- GeS (space group Imm2): r2SCAN+rVV10 upper limit on the depth of the polar energy well 41.9 meV/atom, energy of the nonpolar reference structure relative to the polar phase 41.9 meV/atom
- SrCaMgBi2 (space group Cmc2_1, orthorhombic): r2SCAN+rVV10 upper limit on the depth of the polar energy well 34.5 meV/atom, energy of the nonpolar reference structure relative to the polar phase 34.5 meV/atom